Formula & Symmetry & Theory & Result & lab value \\
\hline
Hg1 K1 Sc1 Se3 & Cmcm, No. 63 & r2SCAN & electronic part of the relative permittivity (ε_el) 6.63 & - \\
O9 Po3 W1 & P63, No. 173 & r2SCAN & electronic part of the relative permittivity (ε_el) 6.68 & - \\
SrBe2As2 & P-3m1 & r2SCAN & electronic part of the relative permittivity (ε_el) 9.11 & - \\
La2TaON3 & I4mm & r2SCAN & electronic part of the relative permittivity (ε_el) 8.34; frequency of the lowest-lying optical mode 65 cm⁻¹; max. Gamma-point phonon frequency (incl. LO/TO splitting) 773 cm⁻¹; largest principal refractive index 2.99; largest principal Born effective charge of Ta 9.06 e & - \\
Br2 I1 Rb1 & P21/m, No. 11 & r2SCAN & electronic part of the relative permittivity (ε_el) 3.92 & - \\
K2ZrF6 & C2/c & r2SCAN & electronic part of the relative permittivity (ε_el) 2.27 & - \\
Ba1 O6 Sr1 Ti2 & R3m, No. 160 & r2SCAN & electronic part of the relative permittivity (ε_el) 5.38; frequency of the lowest Γ-point optical mode 102 cm⁻¹; max. Gamma-point phonon frequency (incl. LO/TO splitting) 805 cm⁻¹; lowest IR-active phonon frequency 110 cm⁻¹; birefringence Δn at zero frequency 2.99 & Ba0.5Sr0.5TiO3 (alloy, Pm-3m): electronic permittivity 5.43 (298 K, square of refractive index, film deposited at 25% OMR, refractive index squared) \\
Cl6 Cu1 Ta1 & R-3, No. 148 & r2SCAN & electronic part of the relative permittivity (ε_el) 6.39; frequency of the lowest-lying optical mode 26 cm⁻¹; max. Gamma-point phonon frequency (incl. LO/TO splitting) 374 cm⁻¹; frequency of Cu vibrating in phase with its periodic images 68 cm⁻¹ & - \\